Computed values

| compound | space group | method | result |
|---|---|---|---|
| Ta5RhIr4 | P4/mmm | r2SCAN | distance to the convex hull 18 meV/atom; E$_{coh}$ 7.99 eV atom⁻¹; density of states at the Fermi energy 0.69 per eV per atom; γ$_{bare}$ 16.3 mJ/(mol K²); D$_{calc}$ 18.69 g/cm^3; E$_{form}$ (SOC) -0.624 eV atom⁻¹ |
| Y5Se | Cm | r2SCAN | distance to the convex hull 121 meV/atom; E$_{coh}$ 4.41 eV atom⁻¹; density of states at the Fermi energy 0.64 per eV per atom; γ$_{bare}$ 9.06 mJ/(mol K²); D$_{calc}$ 4.73 g/cm^3 |